Simulation summary

- UCr₂Rb₂O₁₀ in P-1: DFT (r2SCAN) elastic constant (C24) -5.9 GPa, elastic constant (C25) -1.4 GPa, elastic constant (C26) -6.6 GPa, elastic constant (C34) -8.4 GPa, elastic constant (C35) -7.3 GPa, elastic constant (C36) -1.8 GPa
- ScRuRhIn in Pmmm: DFT (r2SCAN) elastic constant (C11) 243 GPa, elastic constant (C12) 121 GPa, elastic constant (C13) 138 GPa, elastic constant (C22) 259 GPa, elastic constant (C23) 114 GPa, elastic constant (C33) 257 GPa
- La3Ni2Ga3 in C2/m: DFT (r2SCAN) elastic constant (C11) 104 GPa, elastic constant (C12) 55.6 GPa, elastic constant (C13) 23.1 GPa, elastic constant (C22) 131 GPa, elastic constant (C23) 48.2 GPa, elastic constant (C33) 109 GPa
- cesium hexafluoroniobate (CsNbF₆) in R-3: DFT (r2SCAN) elastic constant (C15) -0.9 GPa
- Zn₃Au₂Ni₂ in C2/m: DFT (r2SCAN) elastic constant (C44) 64.6 GPa, elastic constant (C55) 38.9 GPa, elastic constant (C66) 62.6 GPa, elastic constant (C15) -22.7 GPa, elastic constant (C25) 2.8 GPa, elastic constant (C35) 6.0 GPa
- Cu₂PS₅ in P1: r2SCAN+rVV10 elastic constant (C45) -3.9 GPa, elastic constant (C46) -6.5 GPa, elastic constant (C56) 3.9 GPa
- Al₃CoTa₂ in R-3m: DFT (r2SCAN) elastic constant (C11) 347 GPa, elastic constant (C12) 94.9 GPa, elastic constant (C13) 93.5 GPa, elastic constant (C33) 357 GPa, elastic constant (C44) 137 GPa, elastic constant (C14) 2.7 GPa
- strontium azide (Sr(N₃)₂) in Fddd: DFT (r2SCAN) elastic constant (C11) 87.2 GPa, elastic constant (C12) 46.2 GPa, elastic constant (C13) 24.0 GPa, elastic constant (C22) 82.3 GPa, elastic constant (C23) 28.6 GPa, elastic constant (C33) 45.3 GPa
- CaGe in Cmcm: DFT (r2SCAN) elastic constant (C11) 105 GPa, elastic constant (C12) 30.4 GPa, elastic constant (C13) 22.6 GPa, elastic constant (C22) 90.7 GPa, elastic constant (C23) 14.6 GPa, elastic constant (C33) 128 GPa
- AgCo2F12 in P-1: r2SCAN+U+rVV10 elastic constant (C45) -3.9 GPa, elastic constant (C46) 2.1 GPa, elastic constant (C56) -6.0 GPa
- Sr2LaSe3 in P-3m1: r2SCAN+rVV10 elastic constant (C11) 97.6 GPa, elastic constant (C12) 27.9 GPa, elastic constant (C13) 40.2 GPa, elastic constant (C33) 87.1 GPa, elastic constant (C44) 47.5 GPa, elastic constant (C14) 18.5 GPa
- In₃Rh₂Y₂ in C2/m: DFT (r2SCAN) elastic constant (C44) 58.7 GPa, elastic constant (C55) 49.0 GPa, elastic constant (C66) 28.5 GPa, elastic constant (C15) -1.1 GPa, elastic constant (C25) -5.0 GPa, elastic constant (C35) 21.1 GPa
- Y₆GeTe₂S₃ in C2/m: DFT (r2SCAN) elastic constant (C46) 19.7 GPa
- ZnNi₃Y₂ in P6₃/mmc: DFT (r2SCAN) elastic constant (C11) 186 GPa, elastic constant (C12) 53.4 GPa, elastic constant (C13) 85.6 GPa, elastic constant (C33) 187 GPa, elastic constant (C44) 34.0 GPa
- AuPd₂Hf₂ in Cmcm: DFT (r2SCAN) elastic constant (C44) 36.3 GPa, elastic constant (C55) 59.8 GPa, elastic constant (C66) 54.2 GPa
- MgAg₂SiSe₃S in Cm: DFT (r2SCAN) elastic constant (C11) 81.7 GPa, elastic constant (C12) 37.3 GPa, elastic constant (C13) 47.5 GPa, elastic constant (C22) 80.5 GPa, elastic constant (C23) 48.2 GPa, elastic constant (C33) 72.3 GPa